formula; symmetry; case; functional; remark; result
O6ScY3; R-3, no. 148; V_O, site 18f at 0.03 0.21 0.4; HSE06; further charges may be stable; "ZPL (h⁺ capture at q = +1) 3.22 eV; structural relaxation energy after a defect of charge +1 captures a hole 1.06 eV; average vibrational quantum for hole capture by a center of charge +1 52 meV; HR factor S, lower limit (h⁺ capture, charge state +1) 20.4; classical activation barrier to radiationless hole capture at a centre of charge +1 1.11 eV; E_em (radiative h⁺ capture, initial charge +1) 2.16 eV"
YCuIn; P63/mmc; -; r2SCAN; -; electronic density of states at the Fermi level N(E_F) 0.49 per eV per atom
Sc4Ni3Ga16; P4/mmm; -; r2SCAN; -; "avg. Bader charge (Sc) 1.45 e; avg. Bader charge (Ni) -0.57 e; avg. Bader charge (Ga) -0.26 e"
glassy BAlBaOx (B:Al:Ba = 42:39:19); -; -; r²SCAN+rVV10; a learned potential made the glass; "dens. 3.201 g/cc; Young's modulus E 52.433 GPa; average cation coordination number 4.409; mean nearest-neighbour bond distance 2.011 angstrom; formation energy -2.979 eV per atom"
C16H14N4; P-1, no. 2; -; r²SCAN+rVV10; -; average volume per atom 9 Å³ per atom
Na3S6Tb2Tm; C2/m, no. 12; -; r2SCAN; -; average volume per atom 23 Å³ per atom
Sr3Zn4Ge2; C2/m; -; r2SCAN; -; "ε″ (interband, 3 eV) 7.8; ε″ (interband, 5 eV) 4.7"
CuIn3Ir2La3; P-62m, no. 189; -; r2SCAN; -; "principal EFG component V_zz at the La site -10.1 ×10²¹ V/m²; abs(C_Q) for La 50.2 MHz; highest pure quadrupole resonance frequency of lanthanum 10.7 MHz; principal EFG component V_zz at the Cu site 0.70 ×10²¹ V/m²; η_Q(Cu) 0.00"
GeMg2Rh4Ti; P4/mmm, no. 123; -; r2SCAN; -; "elastic modulus c11 287 GPa; elastic modulus c12 115 GPa; elastic modulus c13 141 GPa; elastic modulus c33 252 GPa; elastic modulus c44 82.2 GPa; elastic modulus c66 91.8 GPa"
As5FLa6; C2/m, no. 12; -; r²SCAN+rVV10; -; "electron occupation of the 5d subshell per lanthanum atom 1.9; mean energy of the filled lanthanum 5d states measured from the Fermi level -2.80 eV; electron occupation of the 4f subshell per lanthanum atom 0.2; mean energy of the filled lanthanum 4f states measured from the Fermi level -2.10 eV; electron occupation of the 4s subshell per arsenic atom 1.5; mean energy of the filled arsenic 4s states measured from the Fermi level -10.44 eV"
(103) Lu3Sb2Se surface; Immm, no. 71; -; r2SCAN; -; work function φ 3.3 eV
gamma-O2Te; -; Co_Te, 1 in 8; r2SCAN; -; "total spin magnetic moment of the cell 5.001 Bohr magnetons; maximum atom-resolved spin moment 3.085 Bohr magnetons"
KLiO3Pu; P21/m, no. 11; -; r2SCAN; -; "nearest-neighbour bond length d(Li–O) 1.89 angstrom; nearest-neighbour bond length d(Pu–O) 2.13 angstrom; nearest-neighbour bond length d(K–O) 2.81 angstrom"
BaRu4Sn6; I-42m, no. 121; -; r2SCAN; -; "elastic modulus c11 193 GPa; elastic modulus c12 57.7 GPa; elastic modulus c13 81.7 GPa; elastic modulus c33 196 GPa; elastic modulus c44 69.3 GPa; elastic modulus c66 44.2 GPa"
MgO (100)/Te (10-10) interface; -; -; r²SCAN+rVV10; -; "separation work 0.350 J/m2; minimum interfacial distance 3.00 angstrom; interface dipole potential step ΔV -0.168 eV"
Mn4Ta3V; P4/mmm, no. 123; -; r2SCAN; -; "nearest-neighbour bond length d(V–Mn) 2.59 angstrom; nearest-neighbour bond length d(Ta–Mn) 2.62 angstrom"